Simulation summary

melt-quenched amorphous Ge15S85
functional: r2SCAN+rVV10
remark: a learned potential made the glass
harmonic heat capacity (100 K): 0.331 J/(g K)
harmonic heat capacity (150 K): 0.432 J/(g K)
harmonic heat capacity (200 K): 0.500 J/(g K)
harmonic heat capacity (250 K): 0.543 J/(g K)
harmonic heat capacity (300 K): 0.571 J/(g K)
harmonic heat capacity (400 K): 0.604 J/(g K)

Ba2CuSb3 [Fmmm]
functional: r2SCAN+rVV10
permittivity at 633 nm (ε1): 4.7
permittivity at 633 nm (ε2): 16

La2Zn2Ga [C2/m]
functional: r²SCAN
remark: metallic, and in good metals electrons carry most of the heat
bulk over shear modulus: 2.07
longitudinal sound speed: 3.64 km/s
transverse sound speed: 1.98 km/s
mean sound speed: 2.20 km/s
Debye temperature: 226 K
minimum lattice thermal conductivity: 0.50 W/(m K)

Ba2ZnSi2S7 [C2/c]
functional: r2SCAN+rVV10
remark: without LO-TO splitting
top optical phonon: 598 cm-1

Ga4Te3Se [Pm], +1.5% shear strain between [100] and [010]
functional: r2SCAN+D3(BJ)
lowest optical phonon at the zone centre (negative if imaginary): 49.60 cm⁻¹

TlLuNb6Cl18 [R3]
functional: r²SCAN
mean Bader charge (Tl): 0.82 e
mean Bader charge (Lu): 2.16 e
mean Bader charge (Nb): 1.39 e
mean Bader charge (Cl): -0.63 e

NiHfAs2, (100) film, about 10 Å thick (on the ordered crystal's own axes), with Bi for the outermost As
functional: GGA-PBEsol
density of states within about 0.2 eV of the Fermi level: 0.657 states/eV per atom

TaGe [P2_13]
functional: r²SCAN
plasma energy: 4.4 eV
root mean square Fermi speed: 0.64 ×10⁶ m/s
states of both spins at Fermi level: 0.30 per eV per atom
electron phonon coupling lambda: 0.33
transport electron phonon coupling: 0.34
phonon energy below which half of the transport coupling lies: 15 meV

P4Se3 [Pnma]
functional: rVV10
lowest optical phonon at the zone centre (negative if imaginary): 23.70 cm⁻¹

C4H16Br3CeO4 [P-1]
functional: r2SCAN+rVV10
energy above hull: 118 meV/atom
cohesive energy: 3.92 eV/atom
density: 2.55 g/cm³

ZrMnFe [Cmcm], double counting: fixed, kelvin: 600
functional: PBEsol+DMFT at 600 K with a fixed double counting, paramagnetic
paramagnet's gap by DMFT: 0.0 eV
mass enhancement by DMFT: 2.50
electronic heat capacity coefficient γ by DMFT, per formula unit: 37.4 mJ/(mol K²)
lasting local moment by DMFT: 1.60 μB
instantaneous local moment by DMFT: 2.57 μB

Ba3O2S [P-3m1]
functional: r²SCAN
gap slope with pressure: -27.1 meV/GPa
calculated gap slope with log volume: 1.67 eV
calculated least direct gap slope with log volume: 1.93 eV
hydrostatic bulk modulus: 61.4 GPa

FeCo4Pt6Mn [Pmm2]
functional: HSE
remark: doubtful: it relaxed to a cell whose proportions differ from the given one's by over 8%
volume: 14.4 Å³/atom

MnPdPt2 [I4/mmm]
functional: r²SCAN
states at Fermi level with spin-orbit coupling: 1.05 per eV per atom

ScCo2ZnGe2 [P-3m1]
functional: r²SCAN
electrons per atom (filled shells, Ge 4s): 1.5
band centre from the Fermi level (filled shells, Ge 4s): -9.44 eV
electrons per atom (filled shells, Ge 4p): 3.3
band centre from the Fermi level (filled shells, Ge 4p): -3.74 eV

K2TlCdF5 [Immm]
functional: r²SCAN
energy above hull: 39 meV/atom
cohesive energy: 3.56 eV/atom
density: 4.83 g/cm³
formation energy with spin-orbit coupling: -2.511 eV/atom

TiNbMo4 [P-3m1]
functional: HSE
lowest optical phonon at the zone centre (negative if imaginary): 177.1 cm⁻¹

Na2SnZrSeS3 [Pm]
functional: GGA-PBEsol
shear modulus (Hill average): 28.27 GPa
Young's modulus (Hill average): 69.42 GPa
highest zone-centre vibration of the computed cell: 279.0 cm⁻¹
energy of mixing from Na2SnZrSe4 and Na2SnZrS4 in the P2/m structure: 5.575 meV/atom
Poisson's ratio (Hill average): 0.228
longitudinal speed of sound in a polycrystal: 4.456 km/s

Rb2Na2MgZn3As4 [Fmm2], at 3 GPa
functional: GGA-PBEsol
volume: 22.3 Å³/atom

Sc4Pd3 [R-3m]
functional: r²SCAN
calculated band gap: 0.00 eV

Ag(110) on top of BP(110), lattice match 2
functional: r2SCAN+rVV10 with HSE06 band edges
remark: this method failed a lab check: a barrier's change between two metals on one substrate
electron barrier: 1.21 eV
hole barrier: 0.742 eV

LiPbSb [P4/nmm]
functional: r2SCAN+rVV10
mean Bader charge (Li): 0.87 e
mean Bader charge (Pb): 0.34 e
mean Bader charge (Sb): -1.21 e

Ca2Pt4GeSi3 [P-4m2]
functional: r²SCAN
states at Fermi level with spin-orbit coupling: 0.40 per eV per atom

K3LaTh2Te6 [C2/m]
functional: r2SCAN+rVV10
energy of formation: -1.50 eV/atom